* C$_{12}$H$_{12}$N$_{2}$O$_{2}$ in C2/c, no. 15: r²SCAN+rVV10 V/N 8.6 Å³ per atom
* monoclinic HfO$_{2}$ in P2$_{1}$/c, no. 14, N dopant on an O site neighboring interstitial H: HSE06 hybrid DFT E$_{b}$ ($\mathrm{N_{O}}^{•}$ + $\mathrm{H_{i}}^{•}$ → ($\mathrm{N_{O}}$–$\mathrm{H_{i}}$)$^{••}$, isolated defects minus complex) 0.76 eV, E$_{b}$ ($\mathrm{N_{O}}$′ + $\mathrm{H_{i}}^{•}$ → ($\mathrm{N_{O}}$–$\mathrm{H_{i}}$)$^{×}$, isolated defects minus complex) 0.93 eV, E$_{b}$ ($\mathrm{N_{O}}$′ + $\mathrm{H_{i}}$′ → ($\mathrm{N_{O}}$–$\mathrm{H_{i}}$)′′, isolated defects minus complex) -0.11 eV
* anatase (TiO$_{2}$), Y dopant on a Ti site neighboring an Y dopant on a Ti site: HSE06 hybrid DFT (remark: the host may rearrange around Y_Ti–Y_Ti(+1)) total magnetic moment in charge state +1 1 Bohr magnetons
* silver tin selenide (AgSnSe$_{2}$) in R-3m, no. 166: r2SCAN meta-GGA DOS(E$_{F}$) 0.24 per eV per atom
* Hf2SnC MAX phase in P63/mmc: r2SCAN meta-GGA Δ$_{SC}$ 0.063 meV, London penetration depth λ$_{L}$ 44 nm, coherence length in the superconducting state 1600 nm, γ (with electron-phonon mass enhancement) 5.2 mJ/(K² mol of formula units), total DOS at the Fermi level (both spins) 0.39 per eV per atom, Drude plasma energy 5.3 eV
* Mg$_{2}$PdZn$_{3}$ intermetallic in R-3m, no. 166: r2SCAN meta-GGA absorptive part of the interband relative permittivity at 3 eV 13, absorptive part of the interband relative permittivity at 5 eV 4.1
* Ga$_{2}$GeSe in I-42d, no. 122: GW (G0W0@r²SCAN) calculated minimum direct band gap 1.24 eV, Z$_{VBM}$ 0.76, QP weight at the CBM 0.77, calculated band gap with SOC 1.15 eV, calculated min. direct gap (incl. SOC) 1.15 eV
* strontium magnesium zinc silicide (SrMg$_{2}$ZnSi) in I4mm, no. 107: r2SCAN meta-GGA absorptive part of the interband relative permittivity at 3 eV 13, absorptive part of the interband relative permittivity at 5 eV 4.7
* Al$_{3}$InP$_{2}$Sb$_{2}$ in R3m, no. 160: optB88-vdW V/N 27.1 Å³ per atom
* AcCoIO6 in P312: r2SCAN meta-GGA distance to the convex hull 22 meV atom⁻¹, cohesion energy 4.55 eV atom⁻¹, crystallographic density D$_{x}$ 6.59 g/cc, formation energy E$_{f}$ calculated with spin–orbit coupling (SOC) -1.587 eV atom⁻¹
* NaGeO$_{5}$As in C2/c, no. 15, at 300 K: r2SCAN meta-GGA wavenumber below which modes carry 50% of the heat in a polycrystal with 100 nm grains 92 cm-1, wavenumber below which modes carry 90% of the heat in a polycrystal with 100 nm grains 285 cm-1
* Sc$_{11}$Ag$_{4}$Zn$_{9}$ intermetallic in Cmmm, no. 65: r2SCAN meta-GGA average Bader volume of Sc 12.2 Å3, average Bader volume of Ag 26.0 Å3, average Bader volume of Zn 23.8 Å3